DFT results

DFT-r2SCAN predicts that Pd8Zn3As2 (space group Cmmm) has a unit cell volume (26 atoms) of 406.4 Å³.

DFT-r2SCAN predicts that Cs2AlHF4 (space group P4/mmm) has a unit cell volume of 165.2 Å³ and a number of atoms in the cell of 8.

r2SCAN+rVV10 predicts that Cu5SbTe2 (space group No. 139) has a unit cell volume of 297.7 Å³ and a number of atoms in the cell of 16.

vdW-DF-cx gives InNbO3 (space group No. 148) a unit cell volume (hexagonal axes) of 507.3 Å³ and a number of formula units Z of 6.

DFT-PBEsol predicts that CsKMoBr6 (space group No. 216) has a unit cell volume of 1139 Å³ and a number of atoms in the cell of 36.

AM05 predicts that PbSnS2 (space group No. 166) has a unit cell volume (hexagonal axes) of 298.0 Å³, a number of formula units Z of 3 and a volume per atom of 24.83 Å³.

DFT-PBEsol predicts that Al2PSb (space group No. 160) has a unit cell volume (hexagonal axes, 12 atoms) of 295.5 Å³.

r2SCAN+rVV10 gives Rb4Y2CdHfO8 (space group No. 12) a unit cell volume of 516.8 Å³ and a number of formula units Z of 2.